At the r2SCAN level, As4NiRu in P2/m shows an elastic constant C11 of 248 GPa, an elastic constant C12 of 137 GPa, an elastic constant C13 of 64.7 GPa, an elastic constant C22 of 139 GPa, an elastic constant C23 of 79.0 GPa and an elastic constant C33 of 309 GPa.
According to r²SCAN+rVV10 and r²SCAN, SnH5C2PO3 in Cc has an elastic constant C46 of 4.5 GPa.